DFT results

Within PET-MAD-S 1.6 (machine-learned potential), AlAs6Ga5 (space group Cm) is found to have a cell volume of 547.9 Å³ and a number of formula units Z of 2. Within DFT (r2SCAN), BeV4Se8 (space group F-43m) is found to have a conventional cell volume of 1031 Å³ and a number of formula units Z of 4. Within HSE06+D3, In2SnS (space group I-42d) is found to have a volume of the unit cell of 474.1 Å³ and a number of formula units Z of 4. Within PBE+D3(BJ), Pt3S2Se4 (space group C2/m) is found to have a volume of the conventional unit cell of 343.2 Å³ and a number of atoms in the cell of 18. Within SG4, CInOY (space group R-3m) is found to have a volume of the conventional unit cell (hexagonal axes, 24 atoms) of 368.5 Å³ and a volume per atom of 15.36 Å³. Within SevenNet-0+D3(BJ) (machine-learned potential), Al2LaLuO6 (space group I-42m) is found to have a unit-cell volume of 207.0 Å³ and a number of atoms in the cell of 20. Within SevenNet-l3i5+D3(BJ) (machine-learned potential), Se2Te (space group R-3m) (remark: doubtful: it relaxed to a cell whose proportions differ from the given one's by over 8%) is found to have a conventional cell volume (hexagonal axes, Z = 6) of 459.4 Å³. Within PBE+D3(BJ), AuCuBrI (space group P3m1) is found to have a cell volume V of 311.3 Å³ and a number of formula units Z of 3. Al3Mn2Si2 (space group Pnma) was studied in DFT (PBE), where its volume of the conventional unit cell (Z = 4) equals 377.2 Å³ and its volume per atom equals 13.47 Å³. Within DFT (PBE), AlGaIn2O4 (space group P-6m2) is found to have a unit cell volume of 202.7 Å³ and a number of atoms in the cell of 16. Ag2AuBi (space group P-6m2) was studied in MACE-MPA-0 (machine-learned potential), where its conventional cell volume equals 87.62 Å³ and its number of atoms in the cell equals 4. Within DFT (r2SCAN), CeNi2Al3 (space group P6/mmm) is found to have a cell volume V (Z = 1) of 96.48 Å³. Within DFT (r2SCAN), CsO (space group Cmce) is found to have a volume of the conventional unit cell (16 atoms) of 420.1 Å³. Within DFT (LDA), Br3ClHgK2 (space group Cm) (remark: doubtful: it relaxed to a cell whose proportions differ from the given one's by over 8%) is found to have a unit cell volume of 413.2 Å³ and a number of atoms in the cell of 14. Within rev-vdW-DF2, Bi2Sb2SeTe5 (space group P2/m) is found to have a unit cell volume (10 atoms) of 328.3 Å³ and a volume per atom of 32.83 Å³. CaLu2O4 (space group Fd-3m) was studied in MS1, where its unit cell volume (56 atoms) equals 852.9 Å³. Mo3O8Zn2 (space group P6_3mc) was studied in DFT (r2SCAN), where its volume of the conventional unit cell equals 285.7 Å³, its number of formula units Z equals 2 and its volume per atom equals 10.99 Å³. Within HSE06+D3, F6GeO18S6Se2Te2 (space group P-1) is found to have a conventional cell volume of 582.4 Å³ and a number of atoms in the cell of 35. Co2GeSiV (space group Cmcm) was studied in PET-OMat-S (machine-learned potential), where its cell volume equals 262.4 Å³, its number of formula units Z equals 4 and its volume per atom equals 13.12 Å³. AlInN4Sc2 (space group P3m1) was studied in PET-OMAD-S (machine-learned potential), where its unit cell volume equals 108.0 Å³ and its number of atoms in the cell equals 8. Within hybrid DFT (HSE06), ClIO4Sb2Sn2 (space group Amm2) is found to have a cell volume V of 412.4 Å³ and a number of atoms in the cell of 20. CHfNTa (space group R3m) was studied in r2SCAN-L, where its unit cell volume (hexagonal axes) equals 137.7 Å³ and its number of formula units Z equals 3. HfTe6VZr (space group R3) was studied in rev-vdW-DF2, where its unit cell volume (hexagonal axes) equals 762.8 Å³ and its number of formula units Z equals 3. Ga3PAs2 (space group P3m1) was studied in DFT (PBEsol), where its volume of the conventional unit cell equals 130.6 Å³ and its number of formula units Z equals 1.